c-indium sesquioxide / HSE06 / unit cell volume (80 atoms) 1042 Å³ / volume per atom 13.03 Å³
Ca3N3Tl (#123) / r2SCAN / cell volume V 119.2 Å³ / number of atoms in the cell 7 / volume per atom 17.03 Å³
SeSnTe4Zn4 (#8) / r2SCAN / volume of the unit cell (20 atoms) 595.5 Å³
Al2Pt9Rh (#123) / r2SCAN / cell volume 178.1 Å³ / number of formula units Z 1
Nb10CrRe (I4/mmm) / MACE-MPA-0 (machine-learned potential) / cell volume (24 atoms) 416.6 Å³
zircon (ZrSiO4) / LDA / volume of the conventional unit cell 257.0 Å³ / number of atoms in the cell 24
Cd3Se5Zn2 (#160) / Stillinger-Weber (force field) / unit cell volume (hexagonal axes, 30 atoms) 766.9 Å³ / volume per atom 25.56 Å³
Br2Cl4Cs2Sn (#139) / PET-OMAD-S (machine-learned potential) / unit cell volume (18 atoms) 581.0 Å³
N5Nb2Ti3 (#166) / MACE-MPA-0 (machine-learned potential) / cell volume (hexagonal axes, 30 atoms) 301.7 Å³
Mn3TiV6Zr2 (#71) / HSE06 / unit cell volume 337.0 Å³ / number of atoms in the cell 24 / volume per atom 14.04 Å³
BiMn3Sb2 (#63) / r2SCAN / cell volume 541.7 Å³ / number of atoms in the cell 24
Fe3Pt2 (I4/mmm) / r2SCAN / cell volume V (10 atoms) 136.4 Å³ / volume per atom 13.64 Å³